## CaPdRuSiGe (space group C222₁)
HSE06 results
compression modulus: 118 GPa

## Ta₃Ir₅ (space group Cmmm)
r²SCAN+rVV10 results
compression modulus: 320 GPa

## Y3ZrAl8 (space group P3m1)
r2SCAN results
compression modulus: 92 GPa

## V2ZnN (space group P63/mmc)
r2SCAN results
compression modulus: 170 GPa